First-principles data

DFT-LDA gives delafossite silver indium oxide (R-3m) (uniaxial [1-100] strain of +2.4%) a lowest q = 0 optical phonon frequency ν_opt (minus sign if imaginary) of 80.30 cm⁻¹. HSE predicts that CuGa3As2Se2 (P-4m2) has a lowest q = 0 optical phonon frequency ν_opt (minus sign if imaginary) of 58.98 cm⁻¹. r²SCAN predicts that Sr4SnTe5 (I4/mmm) has a lowest q = 0 optical phonon frequency ν_opt (minus sign if imaginary) of -73.90 cm⁻¹. GGA-PBEsol predicts that Cs2MgSiTe4 (I-42m) has a lowest q = 0 optical phonon frequency ν_opt (minus sign if imaginary) of 39.86 cm⁻¹, a direction-averaged optical dielectric constant of 6.000, a static refractive index n(0) averaged over directions of 2.449 and a double refraction (ne − no) of 0.183. r²SCAN predicts that PbSnTeSe (P21/m) (under +1.2% shear between [100] and [010]) has a lowest q = 0 optical phonon frequency ν_opt (minus sign if imaginary) of -34.53 cm⁻¹. rigid-ion Morse (force field) predicts that distrontium silicate (I4/mmm) has a lowest q = 0 optical phonon frequency ν_opt (minus sign if imaginary) of 130.2 cm⁻¹. r²SCAN predicts that ω-titanium (uniaxial [0001] strain of +1.5%) has a lowest q = 0 optical phonon frequency ν_opt (minus sign if imaginary) of 145.5 cm⁻¹. GGA-PBEsol predicts that Cu2Al2SeS3 (C2) (uniaxial [010] strain of -1%) has a lowest q = 0 optical phonon frequency ν_opt (minus sign if imaginary) of 72.07 cm⁻¹. PET-OMAD-S (machine-learned potential) gives AlGa2P2Sb (Cm) a lowest q = 0 optical phonon frequency ν_opt (minus sign if imaginary) of 73.80 cm⁻¹. r²SCAN predicts that InGa2BAs4 (Pmm2) has a lowest q = 0 optical phonon frequency ν_opt (minus sign if imaginary) of 52.44 cm⁻¹. PET-MAD-S 1.6 (machine-learned potential) predicts that Nb5Ni (Cmmm) has a lowest q = 0 optical phonon frequency ν_opt (minus sign if imaginary) of 107.1 cm⁻¹. HSE12s gives SrNi2As2 (I4/mmm) (-1.5% biaxial strain in the (100) plane) a lowest q = 0 optical phonon frequency ν_opt (minus sign if imaginary) of 46.95 cm⁻¹. WC gives Mg2PdO4 (Cmmm) a lowest q = 0 optical phonon frequency ν_opt (minus sign if imaginary) of 163.7 cm⁻¹. GGA-PBEsol gives L12 NbRu3 (uniaxial [001] strain of -1%) a lowest q = 0 optical phonon frequency ν_opt (minus sign if imaginary) of 144.3 cm⁻¹. GGA-PBEsol gives VTa2Nb2 (C2/m) a lowest q = 0 optical phonon frequency ν_opt (minus sign if imaginary) of 85.64 cm⁻¹. r²SCAN gives InAl3Ga3P4Sb3 (Cm) (+3% biaxial strain in the (001) plane) a lowest q = 0 optical phonon frequency ν_opt (minus sign if imaginary) of 44.35 cm⁻¹.